DFT results

With r²SCAN, we obtain for La8AuZn2 (No. 12) a N(E_F) including spin-orbit coupling of 0.86 per eV per atom. With r²SCAN, we obtain for ScHf3N2 (P-3m1) an average Bader volume of Sc of 10.8 Å³, an average Bader volume of Hf of 19.3 Å³ and an average Bader volume of N of 12.5 Å³. Calculations on FeB2 (No. 59) with r²SCAN yield a free-carrier plasma energy without interband screening of 2.24 eV, a minimum Drude plasma frequency over polarization directions of 1.77 eV, a lowest plasmon excitation energy of 10.03 eV, a fraction of incident sunlight absorbed by an opaque specimen of 53 %, a luminous transmittance of a 10 nm thick film of 31 % and a hyperbolic window width of 0.00 eV. With r2SCAN+rVV10, we obtain for KNaTl2Br8 (No. 82) a splitting of the top two valence bands of 0.00 eV.